DFT results

orthorhombic MoO3(100) on orthorhombic La2TiO5(001); r2SCAN+rVV10 with HSE06 band edges; VBO (MoO3 relative to La2TiO5) -2.07 eV; CBO (MoO3 relative to La2TiO5) -3.96 eV
Fm-3m KI(100) on Pnma GeSe(001); r2SCAN+rVV10 with HSE06 band edges; VBO (KI relative to GeSe) -1.45 eV; CBO (KI relative to GeSe) 1.93 eV
rhombohedral KPrTe2(10-11) on rhombohedral MgPdF6(11-20); r2SCAN+rVV10 with HSE06 band edges (remark: 4f levels left out); VBO (KPrTe2 relative to MgPdF6) 2.19 eV; CBO (KPrTe2 relative to MgPdF6) -0.44 eV
cubic LiCl(100) on cubic GaAs(100); r2SCAN+rVV10 with HSE06 band edges; VBO (LiCl relative to GaAs) -3.64 eV; CBO (LiCl relative to GaAs) 2.94 eV
cubic GaP(110) on rhombohedral Sr3V2O8(01-12); r2SCAN+rVV10 with HSE06 band edges; VBO (GaP relative to Sr3V2O8) 3.41 eV; CBO (GaP relative to Sr3V2O8) 0.394 eV
rhombohedral RbHoSe2(10-11) on monoclinic TiS3(001); r2SCAN+rVV10 with HSE06 band edges (remark: 4f levels left out); VBO (RbHoSe2 relative to TiS3) 0.42 eV; CBO (RbHoSe2 relative to TiS3) 1.90 eV
rhombohedral TlSbTe2(0001) on SiO2(101) [P41212]; r2SCAN+rVV10 with HSE06 band edges; VBO (TlSbTe2 relative to SiO2) 4.65 eV
cubic Si(100) on cubic CaO(100); r2SCAN+rVV10 with HSE06 band edges; VBO (Si relative to CaO) 2.55 eV; CBO (Si relative to CaO) -1.64 eV
Fm-3m Li3Sb(110) on F-43m ScPdSb(110); r2SCAN+rVV10 with HSE06 band edges; VBO (Li3Sb relative to ScPdSb) -0.45 eV; CBO (Li3Sb relative to ScPdSb) 0.18 eV
cubic LaN(100) on monoclinic La2SiO5(10-1); r2SCAN+rVV10 with HSE06 band edges; VBO (LaN relative to La2SiO5) 3.13 eV; CBO (LaN relative to La2SiO5) -2.47 eV
rhombohedral NiBr2(0001) on monoclinic HgCdO2(100); r2SCAN+rVV10 with HSE06 band edges; VBO (NiBr2 relative to HgCdO2) -0.81 eV; CBO (NiBr2 relative to HgCdO2) 0.62 eV
cubic PbS(110) on cubic Ca2Ta2O7(110); r2SCAN+rVV10 with HSE06 band edges; VBO (PbS relative to Ca2Ta2O7) 2.69 eV; CBO (PbS relative to Ca2Ta2O7) -0.579 eV
P63mc ZnO(11-20) on F-43m GaP(100); r2SCAN+rVV10 with dielectric-dependent hybrid r2SCAN band edges (remark: this method missed its lab check); VBO (ZnO relative to GaP) -1.96 eV; CBO (ZnO relative to GaP) -0.91 eV
cubic CaO(100) on rhombohedral Al4C3(0001); r2SCAN+rVV10 with HSE06 band edges; VBO (CaO relative to Al4C3) -1.93 eV; CBO (CaO relative to Al4C3) 1.24 eV
tetragonal ZnIn2Te4(100) on cubic BP(100); r2SCAN+rVV10 with HSE06 band edges; VBO (ZnIn2Te4 relative to BP) 0.25 eV; CBO (ZnIn2Te4 relative to BP) -0.26 eV
I23 Bi12SiO20(110) on P-3m1 Ag2BaS2(10-11); r2SCAN+rVV10 with HSE06 band edges; VBO (Bi12SiO20 relative to Ag2BaS2) -1.12 eV